Simulation summary

Formula  Symmetry  Theory  Remark  Result
monoclinic Ti2CrMn2Fe  C2/m, monoclinic  rVV10  doubtful; another spin order may be lower  net moment per formula unit 2.61 μB
orthorhombic Mn2Pt3Ni3  Pmmm, orthorhombic  DFT-r2SCAN  -  total spin moment 10.49 μB/formula unit
rhombohedral dicalcium nitride (Ca2N)  R-3m, rhombohedral  optB86b-vdW  -  total spin moment 0.00 μB/formula unit
rhombohedral ZnWMoN4  R3m, rhombohedral  DFT-r2SCAN  -  net moment 0.00 μB/formula unit
tetragonal Heusler FeRh2Sn  -  SOGGA  -  magnetic moment per formula unit 3.85 μB
orthorhombic Cd2BiSb  P212121, orthorhombic  r2SCAN+rVV10  -  magnetic moment 0.00 μB per formula unit
tetragonal yttrium chromate(V) (YCrO4)  I41/a, tetragonal  r2SCAN+U  -  total spin moment per formula unit 0.00 μB
monoclinic MnV2O5  Cc, monoclinic  r2SCAN+U  the magnetic order is undecided  magnetic moment per formula unit 7.00 μB
HfW2O8  Pma2  DFT-r2SCAN  -  total spin moment 0.00 μB per formula unit
cubic LuAuSi  F-43m, cubic  DFT-r2SCAN  -  magnetic moment 0.00 μB/formula unit
Mn2FeGa  F-43m  PBEsol+SOC  doubtful; another spin order may be lower  net moment 1.07 μB/formula unit
L10 iron platinum  P4/mmm, tetragonal  DFT-HSE06  in its own antiferromagnetic order  total spin moment 0.00 μB/formula unit
cubic Rh3O4  Fd-3m, cubic  HSEsol  -  total spin moment 0.00 μB/formula unit
orthorhombic NaAuTe  Cmme, orthorhombic  r2SCAN+rVV10  -  total spin moment 0.00 μB per formula unit
γ-TiH  P42/mmc  DFT-r2SCAN  -  net moment 0.00 μB/formula unit
tetragonal Sr2TiFeO6  P4/mmm, tetragonal  rVV10  -  total magnetic moment per formula unit 3.31 μB
monoclinic LiH6AsO6  P21, monoclinic  r2SCAN+rVV10  -  net magnetic moment 0.00 μB per formula unit
orthorhombic K3Li2F6  Fmmm, orthorhombic  DFT-r2SCAN  -  net magnetic moment 1.00 μB per formula unit
monoclinic Ti2TaO2N  C2/m, monoclinic  DFT-r2SCAN  -  total spin moment per formula unit 0.00 μB
SrHfP2  R-3m  r2SCAN+rVV10  -  net magnetic moment 0.00 μB per formula unit
cubic SrVO3  -  PBE+U  doubtful  magnetic moment 1.0 μB per formula unit
triclinic NiV2Te2O10  P-1, triclinic  r2SCAN+U  -  magnetic moment 0.00 μB per formula unit
trigonal Cu5Co7  P3m1, trigonal  BLYP  another spin order may be lower  total magnetic moment per formula unit 10.60 μB
LuFeO3  R-3c  DFT-HSE06  another spin order may be lower  total spin moment per formula unit 5.0 μB